CaScZn4 [#216]; PBEsol; Drude plasma energy ħω_p averaged over directions: 4.655 eV; directionally averaged resistivity–mean free path product: 12.98 10⁻¹⁶ Ω m²; isotropic Poisson ratio (VRH): 0.241; v_L (polycrystal): 4.906 km/s; transverse sound velocity v_t of the polycrystalline aggregate: 2.867 km/s; θ_D from elastic constants: 364.7 K